DFT (PBEsol) run on Cd2MgTe3 in Cc finished: formation energy = -0.5 eV/atom
r2SCAN+D3(BJ)-ATM+SOC run on SbSe3Si in R-3, 2D sheet, 1 layer thick finished: formation energy = -0.3 eV/atom
DFT (r2SCAN) run on MgN2Ti in R-3m finished: formation energy = -1.6 eV/atom
r2SCAN+U run on AgCrVO4 in P21/m finished: formation energy = -2.0 eV/atom
DFT (r2SCAN) run on Ag7Pb in Fm-3m finished: formation energy = 0.1 eV/atom
r2SCAN+rVV10 run on Cl6NbRb2Tl in I4/m finished: formation energy = -1.8 eV/atom
hybrid DFT (HSE06) run on NbPt14V in P-1 finished: formation energy = -0.4 eV/atom
DFT (r2SCAN) run on AlFe3Ti2 in Cmcm finished: formation energy = -0.3 eV/atom
DFT (r2SCAN) run on WReB in P4/mbm finished: formation energy = -0.3 eV/atom
r2SCAN+D4 run on Ge2La2Se in R-3m finished: formation energy = -1.4 eV/atom
DFT (PBEsol) run on Ta2W2Co in I4/mmm (remark: not the ground state) finished: formation energy = -0.1 eV/atom
DFT (r2SCAN) run on AlWO4 in C2/m finished: formation energy = -2.7 eV/atom
DFT (r2SCAN) run on Al2RhSc3 in P4/mmm finished: formation energy = -0.7 eV/atom
DFT (r2SCAN) run on LaY6Al2 in C2/m finished: formation energy = -0.2 eV/atom
DFT (r2SCAN) run on Sr3Sc2IrO9 in P-3m1 finished: formation energy = -2.8 eV/atom
DFT (r2SCAN) run on Ge2Pt2Sr3 in Immm finished: formation energy = -0.8 eV/atom